ScTi2 (Cmcm)
functional: r2SCAN meta-GGA
mean Bader charge (Sc): 1.13 e
mean Bader charge (Ti): -0.57 e

Mo2TeSe3 (P3m1)
functional: r²SCAN and r²SCAN+rVV10
electronic permittivity: 13.8
ionic permittivity: 0.59
refractive index: 3.72
birefringence: 1.428
reflectance below the gap: 0.332
electronic polarisability: 25.3 Å³ per formula unit

FeTaNbO6 (P42nm)
functional: HSE06 hybrid DFT
electronic permittivity: 5.25
refractive index: 2.29
birefringence: 0.118
reflectance below the gap: 0.154
electronic polarisability: 14.6 Å³ per formula unit

CaC2-type BaO2
functional: PBEsol0
theoretical smallest direct gap: 4.440 eV

Y2Pt6B (P-3m1)
functional: r2SCAN meta-GGA
volume: 16 Å³/atom

film of potassium fluoride (100) on Bi2TeO5(100)
functional: r²SCAN+rVV10 with HSE06 band edges
valence offset (film less substrate): -2.45 eV
conduction offset (film less substrate): 2.86 eV

Cu2GaAlTe4 (I-4), electrons
functional: r²SCAN+SOC
remark: The undoped crystal's own electrons and holes change the coefficient by 10 μV/K or more up to 10¹⁸ per cm³ at 900 K, and the second set's often at heavier doping and lower temperature too. Those values hang on the gap, and on giving electrons and holes the same relaxation time. r2SCAN usually makes a gap too narrow. HSE06 gives these bands a gap of 1.39 eV
highest power factor over relaxation time (with a coefficient of at least 100 microvolt per K, 300 K): 5.3 ×10¹⁰ W/(m K² s)

LiBa2CuP2 (P-6m2)
functional: DFT-LDA
remark: doubtful: the gap is so narrow that the bands may be inverted
hole mass (harmonic mean over directions): 0.166 m_e

Au4Sn (C2/m)
functional: r2SCAN meta-GGA
elastic constant (C44): 30.1 GPa
elastic constant (C55): 12.6 GPa
elastic constant (C66): 21.0 GPa
elastic constant (C15): -2.2 GPa
elastic constant (C25): -2.9 GPa
elastic constant (C35): -14.9 GPa

La8Sb5As (I-4)
functional: r²SCAN+rVV10
elastic constant (C16): -0.9 GPa

CsBaNpBr6 (P-31c)
functional: r²SCAN+U
sizes of spin moments (with spin-orbit coupling, Np): 3.65 μB
net spin moment (with spin-orbit coupling): 3.88 μB per formula unit

Ag2GaAlSe4 (I-4), substitutional Mg on the Al site (Mg(Al))
functional: HSE06 hybrid DFT
transition level above valence band (0/-1): 0.24 eV
transition level below conduction band (0/-1): 1.64 eV

LiB3N (P-3m1)
functional: r²SCANh
theoretical band gap: 3.1 eV

titanium disilicide (010) [Cmcm]/zinc silicon arsenide (100)
functional: r²SCAN+rVV10
shortest distance across: 2.38 Å
interface dipole: -0.504 eV

beta-ZrSi (Cmcm)
functional: DFT (PBEsol)
density: 5.75 g/cm³
energy above competing phases: -100 meV/atom
states at Fermi level: 0.25 per eV per atom
measured: ZrSi (B27 orthorhombic, Pnma): density = 5.56 g/cm³

Ca3Pd8Cu (R3m)
functional: r2SCAN meta-GGA
electrons per atom (filled shells, Pd 4d): 9.5
band centre from the Fermi level (filled shells, Pd 4d): -2.73 eV
electrons per atom (filled shells, Cu 3d): 9.9
band centre from the Fermi level (filled shells, Cu 3d): -1.97 eV

Pm(0001)/hafnium carbide (100)
functional: r²SCAN+rVV10
work of separation: 2.42 J/m²
shortest distance across: 2.51 Å
contact potential: -0.93 eV

Y3CoAl3Sn2 (P-62m)
functional: r2SCAN meta-GGA
field gradient Vzz (Al): -2.46 ×10²¹ V/m²
field gradient's asymmetry (Al): 0.19
quadrupole coupling size (Al): 8.72 MHz
highest NQR line (Al): 2.60 MHz
field gradient Vzz (Sn): -15.3 ×10²¹ V/m²
field gradient's asymmetry (Sn): 0.00

CrB-type YSi (Cmcm)
functional: HISS
volume: 21 Å³/atom

MoNiAs (P-62m)
functional: MS2
remark: doubtful: it includes the strain energy of another functional's geometry
formation energy: -0.3 eV/atom

(010)-oriented NaYSiO4 surface (Pnma)
functional: r2SCAN meta-GGA
remark: on (010), with the saddle 0.14 eV below the gas
barrier to splitting gaseous H2 in r2SCAN: 0 eV

RhI3 (C2/m)
functional: r²SCAN+rVV10
elastic constant (C44): 6.5 GPa
elastic constant (C55): 7.6 GPa
elastic constant (C66): 20.6 GPa
elastic constant (C15): -0.3 GPa
elastic constant (C25): -0.9 GPa
elastic constant (C35): -0.5 GPa

Ca2Pt2GaSn3 (Cm)
functional: r2SCAN meta-GGA
elastic constant (C46): 1.3 GPa

μ-phase Ta7Fe6
functional: r2SCAN meta-GGA
states at the Fermi level: 0.72 per eV per atom

V2Rh6Pt (C2/m)
functional: r2SCAN meta-GGA
field gradient Vzz (V): -0.47 ×10²¹ V/m²
field gradient's asymmetry (V): 0.72
quadrupole coupling size (V): 0.592 MHz
highest NQR line (V): 0.120 MHz

K2NiF6 (R-3m)
functional: r2SCAN meta-GGA
volume: 14 Å³/atom

Ba3Rh4In2 (C2/m)
functional: r2SCAN meta-GGA
mean Bader charge (Ba): 1.15 e
mean Bader charge (Rh): -0.91 e
mean Bader charge (In): 0.09 e

AgP3Se6 (C2), electrons
functional: HSE06+SOC
Seebeck coefficient at 900 K (doping 1e+18 per cm³): -656 μV/K
Seebeck coefficient at 900 K (doping 1e+19 per cm³): -458 μV/K
Seebeck coefficient at 900 K (doping 1e+20 per cm³): -268 μV/K
Seebeck coefficient at 900 K (doping 1e+21 per cm³): -109 μV/K

CoNiSi (Pnma)
functional: r2SCAN meta-GGA
density: 7.59 g/cm³
energy above competing phases: 6 meV/atom
cohesive energy: 5.08 eV/atom
states at Fermi level: 0.34 per eV per atom

Li2LaLuTe4 (P2/m)
functional: DFT (PBEsol)
hole mass (harmonic mean over directions): 0.522 m_e
shear modulus (Hill average): 19.78 GPa
Young's modulus (Hill average): 49.93 GPa
Poisson's ratio (Hill average): 0.262
longitudinal speed of sound in a polycrystal: 3.168 km/s

NaAg4Br5 (I4/mmm), -0.8% (001) biaxial strain
functional: vdW-DF-C09
volume: 23 Å³/atom

MgNb4Ru5 (P4/mmm)
functional: r2SCAN meta-GGA
states at the Fermi level: 0.76 per eV per atom